Computed values

NbVNi₂ [P4/mmm, No. 123] was studied in r2SCAN with spin–orbit coupling, where its orbital moment of V for c-axis magnetisation equals -0.012 μ_B and its orbital moment per V atom (M ∥ a) equals -0.003 μ_B.
Within r2SCAN with spin–orbit coupling, Sr₂Ni₂GeN [Immm, No. 71] is found to have an orbital moment per Ni atom (M ∥ a) of 0.024 μ_B, an orbital moment per N atom (M ∥ a) of 0.001 μ_B and a Ni orbital magnetic moment (spin quantization axis along b) of 0.028 μ_B.